Simulation summary

| crystal | symmetry | system | theory | remark | result |
|---|---|---|---|---|---|
| MgSnN2 | No. 122 | Mg on the Sn site (MgSn), chemical potentials set by the host's decomposition products | r²SCAN with HSE06 band edges | further charges may be stable | energy of defect formation with the Fermi level at the gap centre 3.39 eV |
| Sc2Fe2Ga2C | No. 12 | - | r²SCAN+SOC | - | magnetocrystalline anisotropy coefficient 0.67 MJ/m³; magnetic anisotropy energy (MAE) 0.22 meV per magnetic atom |
| Cs2HgPo | No. 225 | - | r²SCAN+rVV10 shifted to the HSE06 gap | - | refractive index in the long-wavelength limit 2.49; electronic dielectric constant 6.18; RI at 589 nm 3.07; photon energy at which the direct absorption coefficient reaches 1 μm⁻¹ 2.47 eV; calculated blueshift of the absorption onset from the bandgap 0.25 eV; photon energy at which the direct absorption coefficient reaches 10 μm⁻¹ 2.47 eV |
| La6AgIn5 | No. 65 | - | DFT-r2SCAN | - | 5d orbital population per La atom (occupied states) 2.1; La 5d-band center vs. EF (occupied states) -1.68 eV; 4f orbital population per La atom (occupied states) 0.1; La 4f-band center vs. EF (occupied states) -0.95 eV; 4d orbital population per Ag atom (occupied states) 9.8; Ag 4d-band center vs. EF (occupied states) -4.67 eV |